huntite (CaMg3(CO3)4), point defect Vac(Ca), at the allowed chemical potentials that minimize its formation energy; r2SCAN with HSE06 band edges (remark: further charges may be stable); formation energy with Fermi level at valence band top (charge +2) 4.69 eV; formation energy with Fermi level at valence band top (charge -1) 4.36 eV; formation energy with Fermi level at valence band top (charge -2) 6.85 eV
Ti4TaRu in C2/m; r²SCAN; electrons per atom (filled shells, Ti 3d) 2.9; band centre from the Fermi level (filled shells, Ti 3d) -1.54 eV; electrons per atom (filled shells, Ta 5d) 4.1; band centre from the Fermi level (filled shells, Ta 5d) -1.90 eV; electrons per atom (filled shells, Ru 4d) 7.4; band centre from the Fermi level (filled shells, Ru 4d) -2.92 eV
Te2Se, sheet, two layers, parallel, Te over Te; PET-OMat-S+D3(BJ) (machine-learned potential) (remark: doubtful: a label or description may not fit the structure that was computed); binding energy of the two layers 0.425 J/m²
strontium fluoride (111) grown on tin disulfide (0001); r2SCAN+rVV10; work of separation 0.23 J/m²; shortest distance across 2.98 Å; interface dipole -0.05 eV
ZrSi in Cmmm, using the TiSi cell parameters; LDA (VWN); calculated band gap 0.00 eV [expt.: unstrained ZrSi (B27, Pnma): band gap = 0 eV (metallic, no gap)]
CuBS2(110)/hexagonal molybdenum disulfide (0001); r2SCAN+rVV10 with HSE06 band edges; valence offset (film less substrate) -0.367 eV; conduction offset (film less substrate) 0.923 eV
InPuSn2Cl8 in P-1; r2SCAN+U; electrons per atom (filled shells, In 5s) 1.9; band centre from the valence band top (filled shells, In 5s) -2.02 eV; electrons per atom (filled shells, In 5p) 0.7; electrons per atom (filled shells, Pu 6d) 1.7; electrons per atom (filled shells, Pu 5f) 5.2; band centre from the valence band top (filled shells, Pu 5f) -0.80 eV
Ca3Mo2O7 in Cc; r2SCAN+U; free energy of adsorbed OH -0.87 eV; overpotential of oxygen evolution 1.89 V; free energy of the step from OH to O -0.05 eV
amorphous Ti30Cu20Ni20Nb15Zr15; r²SCAN (remark: a learned potential made the glass); harmonic heat capacity (100 K) 0.238 J/(g K); harmonic heat capacity (150 K) 0.300 J/(g K); harmonic heat capacity (200 K) 0.330 J/(g K); harmonic heat capacity (250 K) 0.345 J/(g K); harmonic heat capacity (300 K) 0.354 J/(g K); harmonic heat capacity (400 K) 0.363 J/(g K)
NaPuSn2Te4 in P2/m; r2SCAN+rVV10; calculated band gap 0.23 eV
Ba2SrIn2O6 in C2/m; PBEsol (remark: without LO-TO splitting); top optical phonon 653 cm⁻¹
langasite-type Ba3Fe3TaSi2O14; r2SCAN+U and HSE06 (remark: signs depend on the cell's orientation); piezoelectric stress coefficient (e11) -0.44 C/m²; piezoelectric stress coefficient (e14) 0.01 C/m²